Calculated properties

| Compound | Space group | Theory | Result |
|---|---|---|---|
| Cu2Bi4Te | C2/m | r2SCAN+rVV10 | calculated band gap 0.00 eV |
| AgBi4Te7 | P-3m1 | r2SCAN+rVV10 | permittivity at 633 nm (ε1) 25; permittivity at 633 nm (ε2) 48 |